Simulation summary

Q: What does r2SCAN give for ordered CaHg₀.₇₅Cd₀.₂₅ (R-3m, #166)?
A: The wavelength at the reflectance minimum is 510 nm and the reflectivity at the dip is 50 %.

Task: estimate the r2SCAN result for SrP₂ (P2₁/m, #11).
Answer: wavelength at the reflectance minimum 560 nm and reflectivity at the dip 25 %

Q: What does r2SCAN give for Ba₂Au₃Sn₆ (P-62m, #189)?
A: The wavelength at the reflectance minimum is 520 nm and the reflectivity at the dip is 55 %.

Task: estimate the r2SCAN+U result for yttrium nickelate (R-3c, #167).
Answer: wavelength at the reflectance minimum 450 nm and reflectivity at the dip 12 %

Task: estimate the r2SCAN result for BaRhCuSb₂ (P4/nmm, #129).
Answer: wavelength at the reflectance minimum 550 nm and reflectivity at the dip 40 %